Calculated properties

According to GGA-PBEsol, Ba2Mg4SbAs3 [Cm] has a transverse speed of sound in a polycrystal of 2.722 km/s and an elastic Debye temperature of 296.3 K. At the GGA-PBEsol level, MgZnO2 [P4/mmm] (-1.2% biaxial strain in the (001) plane) shows a transverse speed of sound in a polycrystal of 4.321 km/s and an elastic Debye temperature of 677.8 K. At the GGA-PBEsol level, Pd₂Ta [Immm] shows a transverse speed of sound in a polycrystal of 2.468 km/s and an elastic Debye temperature of 332.3 K. According to GGA-PBEsol, CsF₄K₃ [Pm3̄m] has a transverse speed of sound in a polycrystal of 2.162 km/s and an elastic Debye temperature of 259.3 K. According to GGA-PBEsol, layered LiO₂Rh [R3̄m] (-1% biaxial strain in the (0001) plane) has a transverse speed of sound in a polycrystal of 2.846 km/s and an elastic Debye temperature of 452.8 K. At the GGA-PBEsol level, MgS₄Zn₃ [P4̄3m] shows a transverse speed of sound in a polycrystal of 2.772 km/s and an elastic Debye temperature of 340.8 K. According to GGA-PBEsol, Br₂LiNa [P4/mmm] has a transverse speed of sound in a polycrystal of 2.076 km/s and an elastic Debye temperature of 240.4 K. According to GGA-PBEsol, AlInSe₄Zn [I4̄] has a transverse speed of sound in a polycrystal of 2.076 km/s and an elastic Debye temperature of 235.4 K.